1. Cu2S3Si in Cmc21: r2SCAN with HSE06 band edges Fermi-level limit for hole doping measured upward from the top of the valence band -0.44 eV, n-type doping limit below the CBM 1.15 eV
2. O4SnSr2 in Cmce: r2SCAN with HSE06 band edges Fermi-level limit for hole doping measured upward from the top of the valence band 1.06 eV, n-type doping limit below the CBM 0.21 eV
3. La2O9Se3 in Pnma: r2SCAN with HSE06 band edges Fermi-level limit for hole doping measured upward from the top of the valence band 1.14 eV, n-type doping limit below the CBM 1.56 eV
4. CuGeSe7Y3 in P63: r2SCAN with HSE06 band edges Fermi-level limit for hole doping measured upward from the top of the valence band 0.35 eV, n-type doping limit below the CBM 0.62 eV